CCl2F2 (space group Fdd2) was studied in SevenNet-l3i5+D3(BJ) (machine-learned potential) (remark: doubtful: it relaxed to a cell whose proportions differ from the given one's by over 8%), where its unit-cell volume (40 atoms) equals 826.7 Å³ and its volume per atom equals 20.67 Å³.

Within PET-OMat-S (machine-learned potential), orthorhombic CNTaZr (space group No. 25) is found to have a unit-cell volume of 93.35 Å³, a number of formula units Z of 2 and a volume per atom of 11.67 Å³.

Within DFT-PBEsol, Sr4SbAsBr2 (space group P21/m) is found to have a unit-cell volume (16 atoms) of 542.0 Å³ and a volume per atom of 33.88 Å³.

Within DFT (r2SCAN), ScPd5Ag2 (space group I4/mmm) is found to have a unit-cell volume (16 atoms) of 254.2 Å³.

tetragonal CdLiRbTe2 (space group No. 119) was studied in PET-MAD-S 1.6+D3(BJ) (machine-learned potential), where its unit-cell volume (10 atoms) equals 313.4 Å³.

Within DFT (r2SCAN), trigonal C3MoTa2 (space group No. 164) is found to have a unit-cell volume (Z = 1) of 65.16 Å³.

Within MACE-MPA-0 (machine-learned potential), monoclinic Ba3Bi8O20Sr5 (space group No. 6) is found to have a unit-cell volume (36 atoms) of 774.1 Å³.

Within OFR2, BaTiSb2 (space group Cmcm) is found to have a unit-cell volume (16 atoms) of 489.7 Å³ and a volume per atom of 30.61 Å³.

Within r²SCAN+rVV10, rhombohedral Bi12Ir15S16Sb5 (space group No. 146) is found to have a unit-cell volume (hexagonal axes, 144 atoms) of 2838 Å³ and a volume per atom of 19.71 Å³.

Within PET-OMat-S+D3(BJ) (machine-learned potential), rhombohedral Al3Ga2Sb5 (space group No. 160) is found to have a unit-cell volume (hexagonal axes, 30 atoms) of 870.3 Å³.

monoclinic CsCuLa2Se6 (space group No. 15) was studied in DFT (r2SCAN), where its unit-cell volume (Z = 4) equals 1214 Å³.

Within DFT (r2SCAN), KBaPt2As2 (space group P-6m2) is found to have a unit-cell volume of 156.5 Å³ and a number of formula units Z of 1.

monoclinic BiGe2Sb3Te8 (space group No. 8) was studied in DFT (r2SCAN), where its unit-cell volume (Z = 2) equals 871.5 Å³.

hexagonal CaMg6Sc (space group No. 187) was studied in DFT (r2SCAN), where its unit-cell volume (8 atoms) equals 197.0 Å³.

Within hybrid DFT (HSE06), tetragonal sodium tetrachloroindate (NaInCl4) (space group No. 82) (remark: doubtful: it relaxed to a cell whose proportions differ from the given one's by over 8%) is found to have a unit-cell volume of 465.9 Å³ and a number of atoms in the cell of 12.

monoclinic N8Pb3Si3 (space group No. 6) was studied in PET-OMat-S (machine-learned potential), where its unit-cell volume (14 atoms) equals 199.1 Å³.